First-principles data

According to DFT-PBEsol, CLYC (CLYC) (+2% [110] uniaxial strain, lateral dimensions fixed) has a min. optical phonon freq. at Γ (imag. as negative) of 34.81 1/cm, a one-third of the trace of the high-frequency dielectric tensor of 3.026 and a directionally averaged long-wavelength refractive index of 1.740. Experiment gives unstrained Cs2LiYCl6 (Fm-3m) a refractive index of 1.81 (at 305 nm).
At the DFT-r2SCAN level, fcc iridium (+3.6% [001] uniaxial strain, lateral dimensions fixed) shows a resistivity ρ at 300 K of 6.0 μΩ·cm. As measured, unstrained Ir (Fm-3m) has a resistivity of 4.93 μΩ cm (near 273 K (temperature printed as 237 K)).
At the DFT-PBEsol level, rhodium dioxide (space group P42/mnm) (3 GPa) shows an atomic volume of 10.1 Å³/atom.
According to DFT-PBE, Al1 N2 Sc1 (space group P3m1) ((0001) biaxial strain, ε = -3%) has a calculated direct band gap of 2.883 eV.
At the DFT-PBEsol level, N_O (site 2 of 4) in orthorhombic lanthanum tantalate (on 1 of 16 sublattice sites) (remark: doubtful) shows a largest single-site spin moment (m_max) of 0.461 μB.
According to the RPA on formation and cohesion (on PBEsol's orbitals), CsCl-type ruthenium monosilicide has a ΔEf^RPA of -0.58 eV atom⁻¹ and a cohesive energy E_coh from ACFDT-RPA of 6.00 eV atom⁻¹. As measured, RuSi (phase not stated) has a formation enthalpy of -67 kJ/mol, or -0.347 eV/atom (298 K).
At the DFT-r2SCAN level, B2 Se4 Ta1 (space group P3m1) shows an atomic volume of 19.6 Å³/atom.
According to DFT-HSE06, thallium chloride (space group Cmcm) has a calculated smallest direct band-gap energy Eg,dir of 3.10 eV. As measured, TlCl (CsCl structure, Pm-3m) has a smallest direct gap of 3.41 eV (4.2 K, X6+ to X6-).